Calculated properties

W$_3$Nb in No. 25 | LDA (remark: doubtful: it includes the strain energy of another functional's geometry) | formation energy: 0.15 eV per atom
NaBiTe$_2$ in No. 160 | PET-MAD-S 1.6 (machine-learned potential) | formation energy: -0.64 eV per atom
Sc$_2$Ru$_2$Ga in No. 127 | r²SCAN | formation energy: -0.56 eV per atom
PuHF in No. 129 | r²SCAN | formation energy: -2.12 eV per atom